Computed values

At the r2SCAN meta-GGA level, Hf2Ir3Si (space group No. 166) shows an unscreened free-carrier plasma energy ħω_p of 4.67 eV, a minimum unscreened plasma energy over polarizations of 3.86 eV, a lowest plasmon energy ħω_pl of 21.22 eV, a Q_LSP (−ε′/ε″) at 633 nm of 0.03, an αs (opaque sample) of 41 % and a luminous transmittance of a 10 nm thick film of 24 %.

According to r2SCAN meta-GGA, C2CuInNb4 (space group No. 187) has a bulk modulus B of 182 GPa.